| Crystal | Space group | Case | Functional | Remark | Result | measured |
|---|---|---|---|---|---|---|
| trigonal Zn3SiO2F6 | P-3m1 | - | SCAN+rVV10 | - | computed min. direct gap 3.789 eV | - |
| cubic CrKCs2F6 | Fm-3m | - | r2SCAN+U | - | number of 2p electrons per fluorine atom in filled states 5.7; normalized first moment of the occupied F 2p projected density of states about the VBM -3.25 eV | - |
| amorphous O0.75W0.25 | - | phosphorus-for-tungsten substitution (P_W), ⟨…⟩ over sites | r2SCAN | the same calculation in HSE06 failed its lab check; a learned potential made the glass | transition level ε(0/−) measured from the VBM 0.48 eV; transition level ε(−/2−) measured from the VBM 2.67 eV | - |
| tetragonal Sr8Sb4OF2 | I4/mmm | - | r2SCAN + spin-orbit coupling | - | 600 K thermoelectric power (TEP) without doping -188 μV K⁻¹; 900 K thermoelectric power (TEP) without doping -137 μV K⁻¹ | - |
| cubic Nb4Ba3O12 | Im-3m | - | r2SCAN | without scattering by electrons; metallic, and in good metals electrons carry most of the heat; the lattice part leaves out scattering by electrons, so may be too high | Wiedemann–Franz estimate of κe at T = 300 K 39.00 W/(m K); κph,a (300 K, r2SCAN BTE) 9.35 W/(m K); BTE-calculated b-direction phonon thermal conductivity κph at 300 K in r2SCAN 9.35 W/(m K); lattice thermal conductivity κL in the c direction at 300 K from the phonon BTE with the r2SCAN functional 9.35 W/(m K); lattice contribution to the thermal conductivity at 300 K (directional average, single isotope per element, r2SCAN + BTE) 9.38 W/(m K); LTC in the direction of easiest heat flow at 300 K from the phonon Boltzmann equation at the r2SCAN level 9.35 W/(m K) | - |
| orthorhombic MnCo2O3 | Imm2 | - | r2SCAN+U | - | total magnetic moment per atom 0.17 μB/atom | - |
| tetragonal Pt4KB4 | I4/m | - | r2SCAN | - | interband part of Im ε(ω) at a photon energy of 0.5 eV 42; interband part of Im ε(ω) at a photon energy of 0.75 eV 37; interband part of Im ε(ω) at a photon energy of 1 eV 27; interband part of Im ε(ω) at a photon energy of 1.25 eV 22; interband part of Im ε(ω) at a photon energy of 1.5 eV 22; interband part of Im ε(ω) at a photon energy of 2 eV 13 | - |
| monoclinic PdSr3Si2 | P21/c | - | HSE06 | - | computed band-gap energy 0.23 eV | - |
| tetragonal Cd4MgS5 | I-4 | - | HSE06 | - | lattice contribution to the a-axis thermal conductivity at 300 K (HSE06 + BTE) 9.86 W/(m K); lattice thermal conductivity along the b axis at 300 K from the Boltzmann transport equation with HSE06 9.86 W/(m K); lattice thermal conductivity along the c axis at 300 K (BTE, HSE06) 8.48 W/(m K); Λ50 at 300 K (phonon BTE, HSE06) 269.5 nm; average lattice thermal conductivity without isotope scattering at 300 K from the Boltzmann transport equation using HSE06 9.62 W/(m K); 4-phonon to total scattering rate ratio τ_4ph⁻¹/τ_tot⁻¹ for heat-carrying modes at 300 K (HSE06) 17.1 % | - |
| Zn3Te2Se | Cc | Se vacancy | DD-RSH-CAM | further charges may be stable | transition level ε(2+/0) measured from the VBM 1.06 eV; transition level ε(2+/0) measured down from the CBM 1.66 eV; transition level ε(0/2−) measured from the VBM 1.95 eV; transition level ε(0/2−) measured down from the CBM 0.77 eV | - |
| K7Nb4Se12 | P-62m | - | r2SCAN | - | magnitude of the largest tight-binding hopping matrix element of the frontier d bands 0.239 eV; frontier d-level spread 0.28 eV; W (frontier d-orbital bandwidth) 1.46 eV; number of dimensions spanned by the strong hopping paths 2 | - |
| orthorhombic rubidium fluoroberyllate (Rb2BeF4) | Pnma | - | HSE06 | - | electronic contribution to the dielectric constant 1.97; RI 1.40; birefringence 0.004; electronic zero-frequency reflectivity R(0) 0.028; electronic dipole polarizability 6.64 Å³ per formula unit | refractive index 1.383 |
| orthorhombic GaIn6Mg5 | Immm | (0 0 1) surface plane, d_slab = 13.5 Å | HSE06 | - | computed band-gap energy 0.00 eV | - |
| Nb2FeIn | P4/mmm | - | r2SCAN | - | reflectance dip wavelength 510 nm; reflectivity at the dip 53 % | - |
| orthorhombic Pd2ScSb | Pmmn | - | r2SCAN | - | N_3d(EF) of Sc in states/(eV·Sc atom) 0.21; N_4d(EF) of Pd in states/(eV·Pd atom) 0.051; N_5s(EF) of Sb in states/(eV·Sb atom) 0.023; N_5p(EF) of Sb in states/(eV·Sb atom) 0.064 | - |
| In7GaP8 | F-43m | P on Ga's site | r2SCAN+rVV10 with HSE06 band edges | further charges may be stable | free-to-bound emission linewidth at 300 K (electron capture in charge state +2) 0.25 eV | - |
| cubic SnRh | P213 | - | r2SCAN | - | theoretical density 10.75 g cm⁻³; signed distance to the hull of all other phases (positive above) 27 meV/atom; cohesive energy (E_coh) 4.81 eV per atom; DOS at EF 0.22 per eV per atom | - |
| tetragonal vanadium(V) oxide arsenate (VAsO5) | P4/nmm | - | rev-vdW-DF2 | - | reciprocal of the direction-averaged inverse hole effective mass 1.750 m_e; median optical transition energy E_med 5.541 eV | - |
| orthorhombic GaPd2Y | Pnma | - | r2SCAN | - | u_rms(Ga) along a at 298 K 0.086 Å; RMS atomic displacement (Ga, b axis, 298 K) 0.092 Å; root mean square atomic displacement (Ga, ∥ c, 298 K) 0.083 Å | - |
| monoclinic IrK2H7 | C2/c | - | HSE06 | - | computed direct band gap 5.26 eV; computed fundamental gap including spin–orbit effects 5.08 eV; computed lowest direct energy gap with spin–orbit effects 5.08 eV | - |
| Sc2CoNiGa4 | Amm2 | - | r2SCAN | - | unscreened Drude plasma frequency ħω_p 4.02 eV; lowest of the three principal unscreened plasma energies 3.40 eV; lowest plasmon energy ħω_pl 15.17 eV; localised surface plasmon Q factor (−ε1/ε2) for 633 nm light 0.04; total solar absorptance of an opaque surface 45 %; VLT (10 nm film) 25 % | - |
| cubic AsTe | Fm-3m | (1 1 0) surface plane, top layer a half-occupied layer of AsTe, then AsTe | r2SCAN+rVV10 | - | surface energy per unit area 0.50 J/m² | - |
| monoclinic chromium(III) sulphate (Cr2(SO4)3) | P21/c | - | r2SCAN+U | - | electron effective mass along b 3.7 m_e; electron effective mass me* along the a direction 3.8 m_e | - |
| orthorhombic GaPtPd | Pnma | - | r2SCAN | - | cell volume per atom 14.8 Å^3/atom | - |
| hexagonal Nb2LiB6 | P6/mmm | (11-21) surface plane | r2SCAN+rVV10 | - | work function 4.57 eV | - |
| tetragonal PtCo2 | I4/mmm | (1 1 0) surface plane, d_slab = 7.4 Å | PBEsol | - | total magnetic moment per atom 1.33 μB/atom | - |
| monoclinic VHgBr2 | P2/c | - | r2SCAN+U+rVV10 | - | mean Bader atomic volume of mercury 38.5 Å³; mean Bader atomic volume of vanadium 11.8 Å³; mean Bader atomic volume of bromine 30.7 Å³ | - |
| Ti12Ga3Ge | Pmmm | - | r2SCAN | - | Ti–Ti nearest-neighbor distance 2.49 Å; Ti–Ge nearest-neighbor distance 2.81 Å; Ti–Ga nearest-neighbor distance 2.82 Å | - |
| monoclinic Ca4H6BrCl | C2/m | - | PBEsol | doubtful: it relaxed to a cell whose proportions differ from the given one's by over 8% | cell volume per atom 14.0 Å^3/atom | - |
| MgH2 | Fm-3m | - | PBEsol | - | N(E) within ~0.2 eV of EF 0.085 states/eV per atom; G_Hill 21.30 GPa; Hill-averaged Young's modulus 57.30 GPa; E − E_rutile 90.04 meV/atom; polycrystalline Poisson's ratio ν (Hill average) 0.345; polycrystalline longitudinal sound velocity 7.361 km s⁻¹ | - |
| tetragonal Pt2PdFe | P4/mmm | - | r2SCAN | - | product of resistivity and electron mean free path along the least favourable axis 19.5 ×10⁻¹⁶ Ω m²; transport spin polarization 11 % | - |
| tetragonal Al2BeSiN4 | I-42m | for T = 600 K | r2SCAN | - | phonon thermal conductivity (κph) 42 W/(m K); lattice thermal conductivity without isotope scattering 42 W/(m K); κph with boundary scattering for 100 nm grains 28 W/(m K); lattice thermal diffusivity 11 mm²/s; ρc_v 3.72 MJ/(m³ K); heat-capacity-weighted mean anharmonic linewidth relative to frequency (%) 0.72 | - |